crystal; symmetry; method; result
Ca3W2Si3O12; Ia-3d; r2SCAN+U; "Vzz at the Si nucleus -1.54 ×10²¹ V/m²; EFG asymmetry parameter η at the Si site 0.00; Vzz at the O nucleus 6.61 ×10²¹ V/m²; EFG asymmetry parameter η at the O site 0.54; unsigned quadrupole coupling constant (QCC) of O 4.09 MHz; highest O NQR frequency 1.17 MHz"
La8MgAl7O24; Pm-3m; r2SCAN; "Vzz at the La nucleus -0.01 ×10²¹ V/m²; Vzz at the Mg nucleus 0.00 ×10²¹ V/m²"
C26H28O2S4; P-1; r2SCAN+rVV10; "Vzz at the O nucleus -14.6 ×10²¹ V/m²; EFG asymmetry parameter η at the O site 0.06; unsigned quadrupole coupling constant (QCC) of O 9.04 MHz; highest O NQR frequency 2.71 MHz"
La8O8Te3Se; No. 123; r2SCAN; "Vzz at the Se nucleus -3.30 ×10²¹ V/m²; EFG asymmetry parameter η at the Se site 0.00"
C14H14Cl2CuN2O2; No. 2; r2SCAN+rVV10; "Vzz at the N nucleus -6.29 ×10²¹ V/m²; EFG asymmetry parameter η at the N site 0.20; unsigned quadrupole coupling constant (QCC) of N 3.11 MHz; highest N NQR frequency 2.49 MHz; Vzz at the Cu nucleus -13.6 ×10²¹ V/m²; EFG asymmetry parameter η at the Cu site 0.18"
Ti4CuN2; No. 63; r2SCAN; "Vzz at the Cu nucleus -3.62 ×10²¹ V/m²; EFG asymmetry parameter η at the Cu site 0.68; unsigned quadrupole coupling constant (QCC) of Cu 19.2 MHz; highest Cu NQR frequency 10.3 MHz; Vzz at the N nucleus -0.22 ×10²¹ V/m²; EFG asymmetry parameter η at the N site 0.44"
Ca3Ir4Si4; No. 217; r2SCAN; "Vzz at the Ca nucleus -6.92 ×10²¹ V/m²; EFG asymmetry parameter η at the Ca site 0.00; unsigned quadrupole coupling constant (QCC) of Ca 6.82 MHz; highest Ca NQR frequency 1.46 MHz; Vzz at the Si nucleus -5.50 ×10²¹ V/m²; EFG asymmetry parameter η at the Si site 0.00"
Bi2MgO4; No. 135; r2SCAN; "Vzz at the Bi nucleus -65.4 ×10²¹ V/m²; EFG asymmetry parameter η at the Bi site 0.12; unsigned quadrupole coupling constant (QCC) of Bi 668 MHz; highest Bi NQR frequency 111 MHz; Vzz at the Mg nucleus -0.49 ×10²¹ V/m²; EFG asymmetry parameter η at the Mg site 0.42"
Ca7Ni4Ge13; No. 83; r2SCAN; "Vzz at the Ni nucleus -3.52 ×10²¹ V/m²; EFG asymmetry parameter η at the Ni site 0.18; unsigned quadrupole coupling constant (QCC) of Ni 13.8 MHz; highest Ni NQR frequency 6.94 MHz"
Ba2CaAlSi2; No. 72; r2SCAN; "Vzz at the Ba nucleus -8.76 ×10²¹ V/m²; EFG asymmetry parameter η at the Ba site 0.72; unsigned quadrupole coupling constant (QCC) of Ba 50.0 MHz; highest Ba NQR frequency 27.1 MHz; Vzz at the Ca nucleus 3.20 ×10²¹ V/m²; EFG asymmetry parameter η at the Ca site 0.05"
Ho3AlC; Pm-3m; r2SCAN; "Vzz at the Al nucleus 0.00 ×10²¹ V/m²; Vzz at the C nucleus 0.00 ×10²¹ V/m²"
HfTi2Ga; No. 123; r2SCAN; "Vzz at the Hf nucleus -7.79 ×10²¹ V/m²; EFG asymmetry parameter η at the Hf site 0.00; unsigned quadrupole coupling constant (QCC) of Hf 635 MHz; highest Hf NQR frequency 136 MHz; Vzz at the Ti nucleus -3.81 ×10²¹ V/m²; EFG asymmetry parameter η at the Ti site 0.27"
C16H16ClNO2S; No. 2; r2SCAN+rVV10; "Vzz at the N nucleus -7.80 ×10²¹ V/m²; EFG asymmetry parameter η at the N site 0.26; unsigned quadrupole coupling constant (QCC) of N 3.86 MHz; highest N NQR frequency 3.14 MHz; Vzz at the S nucleus -1.46 ×10²¹ V/m²; EFG asymmetry parameter η at the S site 0.11"
MgNiIr; No. 74; r2SCAN; "Vzz at the Mg nucleus -0.71 ×10²¹ V/m²; EFG asymmetry parameter η at the Mg site 0.61; unsigned quadrupole coupling constant (QCC) of Mg 3.44 MHz; highest Mg NQR frequency 0.970 MHz; Vzz at the Ni nucleus 1.66 ×10²¹ V/m²; EFG asymmetry parameter η at the Ni site 0.43"
BaMg2Tl2; No. 139; r2SCAN; "Vzz at the Ba nucleus 4.23 ×10²¹ V/m²; EFG asymmetry parameter η at the Ba site 0.00; unsigned quadrupole coupling constant (QCC) of Ba 24.1 MHz; highest Ba NQR frequency 12.1 MHz; Vzz at the Mg nucleus -0.17 ×10²¹ V/m²; EFG asymmetry parameter η at the Mg site 0.00"
C28H34N4O2; No. 2; r2SCAN+rVV10; "Vzz at the O nucleus -14.9 ×10²¹ V/m²; EFG asymmetry parameter η at the O site 0.36; unsigned quadrupole coupling constant (QCC) of O 9.21 MHz; highest O NQR frequency 2.70 MHz"